Simulation summary

## AgS4Se3SiSm3 in P63
r2SCAN results
remark: 4f moments left out
net magnetic moment: 0.00 μB/formula unit

## Gd5Ir2 in C2/c
r2SCAN results
total magnetic moment: 0.00 μB per formula unit